First-principles data

Calculations on Ta3IrAl2C in Fd-3m, cubic with DFT (r2SCAN) yield a mean Bader basin volume (Ta) of 14.5 Å³, a mean Bader basin volume (Ir) of 30.3 Å³, a mean Bader basin volume (Al) of 7.2 Å³ and a mean Bader basin volume (C) of 11.4 Å³.
Calculations on Hf2TiSe4Te2 in Cm with MACE-MPA-0 (machine-learned potential) (remark: doubtful: it includes the strain energy of another functional's geometry) yield an energy of formation of -1.12 eV per atom.